Calculated properties

r2SCAN meta-GGA predicts that cubic CuAl [Pm-3m] has a unit cell volume (Z = 1) of 25.81 Å³.
DFT-LDA gives 1T-TaS2 a conventional cell volume of 53.51 Å³, a number of atoms in the cell of 3 and a volume per atom of 17.84 Å³.
r2SCAN+rVV10 predicts that monoclinic ordered SiSe0.5S0.5 [P21/m] has a unit-cell volume of 162.8 Å³ and a number of atoms in the cell of 8.
DFT (PBEsol) predicts that hexagonal Li3Bi [P63/mmc] has a unit cell volume (8 atoms) of 166.4 Å³.
HSE06 hybrid DFT gives tetragonal HfAuAg2 [I4/mmm] a unit cell volume of 144.8 Å³, a number of atoms in the cell of 8 and a volume per atom of 18.10 Å³.
GFN1-xTB (tight binding) predicts that orthorhombic LiCuAg2Cl4 [Pmm2] has a unit cell volume (Z = 1) of 183.4 Å³.
PET-OMAD-S (machine-learned potential) gives rhombohedral Ga4Al2BSb7 [R3m] a unit cell volume (hexagonal axes) of 1137 Å³ and a number of formula units Z of 3.
EAM (force field) gives rhombohedral Ta3Mo4 [R3m] a unit cell volume (hexagonal axes) of 346.8 Å³ and a number of atoms in the cell of 21.
PET-OMAD-S (machine-learned potential) gives monoclinic Nb5V [C2/m] a cell volume (Z = 2) of 201.8 Å³ and a volume per atom of 16.82 Å³.
r2SCAN meta-GGA gives cubic KCaCoH6 [F-43m] a unit cell volume (Z = 4) of 390.5 Å³ and a volume per atom of 10.85 Å³.
rSCAN gives orthorhombic CrB [Cmcm] a unit cell volume (8 atoms) of 65.71 Å³.
r2SCAN+rVV10 predicts that rhombohedral KYbSe2 [R-3m] has a volume of the conventional unit cell (hexagonal axes, 12 atoms) of 336.6 Å³.